Computed values

| compound | space group | case | method | refractive index at 589 nm, if that lies below the direct gap | birefringence at 589 nm, if that lies below the direct gap |
|---|---|---|---|---|---|
| Ni$_{3}$GeO$_{6}$ | R3, No. 146 | gap: HSE06, wavelength: 589, thickness: 500 | r²SCAN+U with independent particles and HSE06's gap, at 589 nm | 3.43 | 0.262 |